Computed values

Mg4IrPdSi2 (No. 187) by r2SCAN → vibrational entropy S_vib at T = 50 K 13.6 J/(mol K), vibrational entropy S_vib at T = 100 K 57.6 J/(mol K), vibrational entropy S_vib at T = 200 K 147.2 J/(mol K), vibrational entropy S_vib at T = 298 K 214.4 J/(mol K), vibrational entropy S_vib at T = 600 K 346.4 J/(mol K), vibrational entropy S_vib at T = 1000 K 446.4 J/(mol K)
Au10In3 with Pt on 2 of 20 Au sites and Sb on 1 of 6 In sites by r2SCAN → volume change vs. the unreacted elements -6.87 %, ΔHf -0.1308 eV/atom, E_hull (compound itself excluded from the hull) 0.0490 eV/atom
VSn2S4Se2 (No. 12), lattice fixed to that of TaSn2S4Se2 by PBEsol+DMFT → coefficient of the T-linear term in the electronic heat capacity 39.798 mJ/(mol K²)
amorphous Fe65P18Zr12Co5 by r2SCAN (remark: a learned potential made the glass) → vibrational entropy S_vib at room temperature 3.51 k_B per atom, energy of zero-point motion 38.5 meV per atom